Simulation summary

monoclinic LiGaSi2O6 (C2/c); r2SCAN meta-GGA; Pugh ratio (K/G): 1.86; vl: 7.73 km/s; sound velocity vT (shear mode): 4.33 km/s; mean sound speed: 4.82 km/s; θ_Debye: 662 K; lower limit of lattice thermal conductivity: 1.9 W m-1 K-1
rhombohedral Sb2Se2S (R-3m); HSE06 + SOC; 300 K conductivity-to-relaxation-time ratio (undoped): 0.013 ×10¹⁸ per Ω m s; 600 K conductivity-to-relaxation-time ratio (undoped): 0.22 ×10¹⁸ per Ω m s; 900 K conductivity-to-relaxation-time ratio (undoped): 0.80 ×10¹⁸ per Ω m s
monoclinic BaNi(SO4)2 (C2/m), (100) facet, O termination above O and S, from the bulk band edges; r2SCAN+U; surface electron affinity: 3.60 eV
orthorhombic ordered Hf1.5Zr1.5In (Pmmm); r2SCAN meta-GGA; elastic stiffness C44: 75.4 GPa; elastic stiffness C55: 80.7 GPa; elastic stiffness C66: 85.3 GPa
trigonal CoPdAg2In (P3m1), +1.6% biaxial strain in the (0001) plane; MACE-MPA-0 (machine-learned potential); frequency of the lowest Γ-point optical mode (negative values denote imaginary frequencies): 68.03 cm-1
monoclinic Ge2AsTe4 (C2/m), (001) facet, Te termination above As; r2SCAN+rVV10; work function: 5.08 eV
LaRu2Zn2C (P4/mmm); r2SCAN meta-GGA; main component Vzz of the EFG tensor at C: 3.25 ×10²¹ V/m²; (Vxx − Vyy)/Vzz at the C site: 0.00
orthorhombic BaCu2SiSe4 (I222), -0.8% uniaxial strain along [100]; DFT (PBEsol); energy relative to the unstrained structure: 0.322 meV/atom; axial stress under uniaxial loading (tensile positive): -0.479 GPa
Co2PdSn4 (R-3m); r2SCAN meta-GGA; mean Bader atomic volume of cobalt: 14.4 Å3; mean Bader atomic volume of palladium: 20.1 Å3; mean Bader atomic volume of tin: 20.7 Å3
hafnium carbide (100)/zirconium(10-10) stack, fit 2; r2SCAN+rVV10; work of separation (WoS): 3.35 J/m2; shortest interatomic distance across the interface: 2.23 Å; contact potential difference Φ(HfC) − Φ(Zr): 0.404 eV
triclinic SeF (P1); r2SCAN+rVV10; cell volume per atom: 19.7 Å^3/atom
Zr2FeNiSb2 (I-42d); r2SCAN meta-GGA; dNN(Fe–Sb): 2.62 Å; dNN(Zr–Fe): 2.62 Å; dNN(Zr–Ni): 2.65 Å
orthorhombic La5Bi4Te (Immm); r2SCAN+rVV10; ratio of absorption cross-section to particle volume for a small sphere suspended in water at wavelengths of 400 to 700 nm: 11 μm²/μm³; ratio of absorption cross-section to particle volume for a small sphere suspended in water at wavelengths of 700 to 1350 nm: 2.9 μm²/μm³
VNi8 (I4/mmm); r2SCAN meta-GGA; elastic stiffness C11: 388 GPa; elastic stiffness C12: 104 GPa; elastic stiffness C13: 186 GPa; elastic stiffness C33: 308 GPa; elastic stiffness C44: 149 GPa; elastic stiffness C66: 67.5 GPa
chromium(100)/yttrium fluoride (010) stack; r2SCAN+rVV10 with HSE06 band edges (remark: this method failed a lab check: a barrier's change between two metals on one substrate); n-SBH: 2.73 eV; p-SBH: 7.59 eV
orthorhombic La4NiO8 (Cmmm), positive charge carriers (holes); r2SCAN+U + SOC (remark: The undoped crystal's own electrons and holes change the coefficient by 10 μV/K or more up to 10¹⁹ per cm³ at 900 K, and the second set's often at heavier doping and lower temperature too. Those values hang on the gap, and on giving electrons and holes the same relaxation time. HSE06 gives these bands a gap of 2.18 eV); S (300 K, doping 1e+18 cm⁻³): 742 uV/K; S (300 K, doping 1e+19 cm⁻³): 544 uV/K; S (300 K, doping 1e+20 cm⁻³): 346 uV/K; S (300 K, doping 1e+21 cm⁻³): 151 uV/K
BaW2TeO9 (P21), at 600 K; r2SCAN meta-GGA; force from third-order IFCs as % of that from second-order IFCs at classical thermal displacements: 20; percent 4-phonon contribution to τ⁻¹ of heat-carrying phonons: 21; coherence contribution to lattice thermal conductivity in percent: 56
film of tin(100) on W-terminated tungsten carbide-structured tungsten carbide (0001); r2SCAN+rVV10; interfacial cleavage energy: 3.09 J/m2; metal–substrate work of adhesion Wa (not exceeding 2σ_metal): 1.19 J/m2; contact angle: 0 °; interface spacing: 2.38 Å
tetragonal ordered Hf0.2Zr0.8C (I4/mmm); PBEsol + SOC; ħω_max: 83 meV
monoclinic Ca3Si2O6(OH)2·2H2O (Cc); r2SCAN meta-GGA; elastic shear modulus: 35.2 GPa; Young's modulus: 91.5 GPa; Poisson's ratio ν: 0.30; crystal density: 2.67 g/cm^3; modulus of hydrostatic compression: 74.7 GPa; universal anisotropy: 0.41; vs expt.: density = 2.63 g/cm³ (afwillite)
orthorhombic BeVF4 (Cmcm); r2SCAN+U; average vanadium spin moment with its induced spin polarisation included: 3 Bohr magnetons
SrZn4Si3 (P4/mmm); r2SCAN meta-GGA; DOS at EF: 0.24 per eV per atom
orthorhombic Sr2AgZn (Amm2), (010) facet, 9.1 Å film; DFT (PBEsol); surface energy σ: 0.60 J/m2
TiTa3In2C2 (P3m1); r2SCAN meta-GGA; main component Vzz of the EFG tensor at Ti: 2.14 ×10²¹ V/m²; (Vxx − Vyy)/Vzz at the Ti site: 0.00; magnitude of e²qQ/h at the Ti site: 12.8 MHz; Ti NQR frequency ν_NQR (highest line): 2.74 MHz
GdYO2Br2 (P4mm); r2SCAN+rVV10; Néel transition temperature: 2.7 K; magnetic transition temperature from mean-field theory (MFT): 6.8 K; Weiss constant θ: -7.3 K; energy width of the spin-wave spectrum: 0.50 meV; maximum spin-wave velocity: 0.21 km/s
orthorhombic Ba2CoO4 (Pnma), (101) facet, 2 O termination above Ba; r2SCAN+U; occupied surface-state energy relative to the VBM: 0.70 eV; offset of the empty surface band minimum below the bulk CBM: 0.37 eV; tensile surface stress τ averaged over in-plane directions: 0.2 N/m
tetragonal Zr2CuAl8 (P4/mmm); r2SCAN meta-GGA; real part of the relative permittivity at 633 nm: -2.4; imaginary part of the dielectric constant at a wavelength of 633 nm: 18
monoclinic SrAgNiF6 (P2_1/c); r2SCAN+U; log-log slope of magnetic moment versus volume: 0.28; modulus of hydrostatic compression: 67.6 GPa
tetragonal CaCuAl6 (P4/mmm); r2SCAN meta-GGA; (ρλ)_max (worst transport axis): 28.9 ×10⁻¹⁶ Ω m²
monoclinic CuP3O9 (Cc); r2SCAN meta-GGA; hull distance: 20 meV/atom; E_coh: 4.97 eV/atom; crystal density: 3.26 g/cm^3
orthorhombic MgPdGa2 (Cmcm); r2SCAN meta-GGA (remark: metallic, and in good metals electrons carry most of the heat); Pugh ratio (K/G): 3.32; vl: 4.45 km/s; sound velocity vT (shear mode): 2.06 km/s; mean sound speed: 2.32 km/s; θ_Debye: 270 K; lower limit of lattice thermal conductivity: 0.72 W m-1 K-1
trigonal Sc2C (discandium carbide) (P-3m1); r2SCAN meta-GGA; reflectance R at λ = 589 nm: 32.58 %; refractive index at 589 nm: 2.869; refractive index at 193 nm: 1.900; extinction coefficient κ (λ = 193 nm): 1.904